[HSE06] In₄Te₃Se (Pmn2₁): computed energy band gap of an isolated layer = 1.48 eV
[HSE06] AgScP₂Se₆ (P-31c): computed energy band gap of an isolated layer = 2.57 eV
[HSE06] CrPSeS₃ (C2/m): computed energy band gap of an isolated layer = 2.21 eV
[r²SCAN+rVV10] CuZn(OH)₃Cl (P2₁/m): computed energy band gap of an isolated layer = 1.53 eV, computed monolayer direct band gap = 1.54 eV
[HSE06] antimony arsenide (C2/m): computed energy band gap of an isolated layer = 0.92 eV
[r²SCAN+rVV10] Tl₃BiO₃ (P2₁/m): computed energy band gap of an isolated layer = 1.61 eV, computed monolayer direct band gap = 1.86 eV, computed monolayer band gap with spin-orbit coupling = 1.48 eV
[r²SCAN+rVV10] NbTe₃ (Cmcm): computed energy band gap of an isolated layer = 0.00 eV
[HSE06] Pd₂SnO₆ (C2/m): computed energy band gap of an isolated layer = 3.30 eV
[HSE06] lutetium thiophosphate (P2₁/c): computed energy band gap of an isolated layer = 3.38 eV
[HSE06] C₂₈H₁₆Cu₂FeN₁₂ (P-1): computed energy band gap of an isolated layer = 2.80 eV
[HSE06] MgGeI4 (C2/m): computed energy band gap of an isolated layer = 3.17 eV
[r²SCAN+rVV10] C2H3BF4LiN (P21/c): computed energy band gap of an isolated layer = 7.92 eV
[HSE06] Ca₂CdI₆ (C2/m): computed energy band gap of an isolated layer = 3.87 eV
[HSE06] CH₃KO₄S (P2₁/c): computed energy band gap of an isolated layer = 6.27 eV
[r²SCAN+rVV10] InGeTe (R-3m): computed energy band gap of an isolated layer = 0.43 eV, computed monolayer direct band gap = 0.47 eV, computed monolayer band gap with spin-orbit coupling = 0.34 eV